Simulation summary

* Ru$_{4}$GaGe$_{3}$ (P4/mmm): r2SCAN+rVV10 formation energy -0.30 eV atom⁻¹
* Sr$_{3}$Ga$_{3}$Ge$_{2}$SbO$_{14}$ (P321): r²SCAN formation energy -2.38 eV atom⁻¹
* Mo$_{3}$PtCuN (P2$_{1}$3): r²SCAN formation energy -0.34 eV atom⁻¹
* HgTaS$_{2}$ (P$\bar{6}$m2): r2SCAN+rVV10 formation energy -0.89 eV atom⁻¹